DFT results

## Ca2FeTaO6 (calcium iron tantalum oxide) (P2_1/c)
r2SCAN+U results
Pugh ratio (K/G): 1.87
longitudinal sound velocity vL: 7.20 km/s
transverse sound velocity: 4.03 km/s
mean sound velocity vm: 4.48 km/s
Debye temperature: 588 K
minimum phonon thermal conductivity: 1.6 W/m·K

## Ag2BaS3SeSi (P1)
r²SCAN results
vibrational frequency with the highest IR intensity: 497 cm⁻¹
integrated IR intensity (strongest peak): 587 km/mol
IR intensity summed over all modes: 2375 km/mol
highest polar LO phonon frequency: 534 cm⁻¹

## Ag2S2SnTe (Imm2)
r2SCAN+rVV10 and r2SCAN results
vibrational frequency with the highest IR intensity: 351 cm⁻¹
integrated IR intensity (strongest peak): 311 km/mol
IR intensity summed over all modes: 1141 km/mol
highest polar LO phonon frequency: 368 cm⁻¹

## HfTe3 (001) (P2_1/m) grown on Ga2Te5 (121) (I4/m)
r2SCAN+rVV10 results
remark: this method failed a lab check: work of separation
work per unit area to separate the interface into two free surfaces: 0.27 J m⁻²

## Zn2SiO4 (I-42d)
r²SCAN results
maximum thickness-mode coupling k_t² for longitudinal bulk acoustic waves: 0.2 %
maximum longitudinal piezoelectric strain coefficient: 2.0 pC/N
maximum longitudinal piezoelectric constant e33: 0.19 C/m²
maximum effective transverse piezoelectric coefficient e31,f: 0.63 C/m²
g33,max: 24.7 mV m/N
maximum energy harvesting figure of merit e31,f²/ε: 5.0 GPa

## BaTa2N4 (barium tantalum nitride) (Cc)
r²SCAN results
bulk modulus B: 37 GPa

## CaLaCo4Ge4 (calcium lanthanum cobalt germanide) (P4/mmm), (1 0 1)-oriented surface, 14.8 Å thick film
HSE results
work function Φ: 4.33 eV

## Nb2VCN2 (Pm)
optB88-vdW results
D(E) averaged from about 0.4 eV below to about 0.4 eV above EF: 0.505 states/eV per atom

## TaRhIrAl (Pmmm)
MACE-MPA-0 (machine-learned potential) results
formation enthalpy: -0.65 eV/atom

## Ag2CuGeS4 (Pmn21)
r²SCAN results
stiffness coefficient c44: 12.7 GPa
stiffness coefficient c55: 15.4 GPa
stiffness coefficient c66: 13.4 GPa

## WN (10-10) (P-6m2) grown on Nb2Se3 (10-1) (P2_1/m)
r2SCAN+rVV10 results
work per unit area to separate the interface into two free surfaces: 0.46 J m⁻²
d_min (film–substrate): 3.11 Å
work function of the film minus that of the substrate: 0.18 eV

## Ca3Ag4In7 intermetallic (C2/m)
r²SCAN results
Drude plasma frequency: 4.19 eV
rms band velocity at the Fermi level: 6.50 ×10⁵ m/s
resistivity–mean free path product (ρλ): 19.7 ×10⁻¹⁶ Ω m²
smallest intraband plasma frequency: 3.62 eV
Drude plasma energy (maximum over directions): 4.99 eV
ρλ along the most favorable axis: 14.4 ×10⁻¹⁶ Ω m²

## RbPdPuTe3 (rubidium palladium plutonium telluride) (P2_1/m)
r2SCAN+rVV10 results
Vzz(Rb): -1.71 ×10²¹ V/m²
abs(CQ) for Rb: 5.51 MHz
highest pure quadrupole resonance frequency of rubidium: 2.78 MHz
Vzz(Pd): -9.40 ×10²¹ V/m²
EFG asymmetry (Pd): 0.85

## Pt3Ag7 intermetallic, (110)-oriented slab, approximately 9 Å thick, {111} in cubic notation, with gold replacing the outermost silver
GGA-PBEsol results
average nearest-neighbor distance: 2.772 Å
distance between the outermost atomic planes: 7.085 Å
nearest-neighbor distance between a substituted site and the rest of the film: 2.742 Å

## C19H16O3 (P-1)
r2SCAN+SOC results
spin splitting ΔEVB: 0.00 meV
linear-in-k valence-band spin-splitting parameter: 0.00 eV Å
conduction band spin-splitting energy: 0.00 meV
spin-splitting strength α in the conduction band: 0.00 eV Å

## SrAlB3O7 (Cmme)
HSE results
calculated smallest direct gap: 7.43 eV
calculated band gap with SOC: 7.43 eV

## Ca2Au3P (calcium gold phosphide) (Pmm2)
r²SCAN results
mean atomic volume: 22.1 A^3/atom

## CdMnSSe (Pmm2), spin-polarized, FM
PBEsol+U+SOC results
calculated band gap Eg: 0.68 eV

## La3LuO6 (Pm), neutral La vacancy (site 2 of 3), 30-atom cell
r²SCAN results
average outward breathing displacement of the defect's nearest neighbours: 0.227 Å
largest atomic shift in the host crystal: 0.809 Å

## ClPrTe (P4/nmm), (1 0 1)-oriented surface, Te termination above Cl, from the bulk band edges
r2SCAN+rVV10 results
remark: 4f levels left out
surface ionization potential: 5.79 eV

## Ge3SeTe2 (Pmmn), -1% biaxial strain in the (100) plane
r²SCAN results
strain-induced change in total energy: 1.256 meV/atom
mean in-plane normal stress in the tension-positive convention: -0.728 GPa

## WCo2Ni intermetallic (P4/mmm)
GGA-PBEsol results
mean atomic volume: 11.3 A^3/atom

## Cs2RbTlF4 (cesium rubidium thallium fluoride) (P2/m)
r2SCAN+SOC results
spin splitting ΔEVB: 0.00 meV
linear-in-k valence-band spin-splitting parameter: 0.00 eV Å
conduction band spin-splitting energy: 0.00 meV
spin-splitting strength α in the conduction band: 0.00 eV Å

## CaYAgSe3 (calcium yttrium silver selenide) (P2_1/m), electron carriers
r2SCAN+SOC results
remark: The undoped crystal's own electrons and holes change the coefficient by 10 μV/K or more up to 10¹⁸ per cm³ at 900 K, and the second set's often at heavier doping and lower temperature too. Those values hang on the gap, and on giving electrons and holes the same relaxation time. r2SCAN usually makes a gap too narrow. HSE06 gives these bands a gap of 1.52 eV
Seebeck coefficient at 300 K and a carrier concentration of 1e+18 cm⁻³: -415 uV/K
Seebeck coefficient at 300 K and a carrier concentration of 1e+19 cm⁻³: -224 uV/K
Seebeck coefficient at 300 K and a carrier concentration of 1e+20 cm⁻³: -78 uV/K